tetragonal GaIn2 (space group I4/mcm, No. 140) / anisotropic Eliashberg theory in r2SCAN / superconducting transition temperature from anisotropic Eliashberg theory in r2SCAN, including any correction for spin-orbit coupling 6.0 K
orthorhombic Sc4O3 (space group Cmmm, No. 65), spin-orbit: if heavy / anisotropic Eliashberg theory in r2SCAN / superconducting transition temperature from anisotropic Eliashberg theory in r2SCAN, including any correction for spin-orbit coupling 8.9 K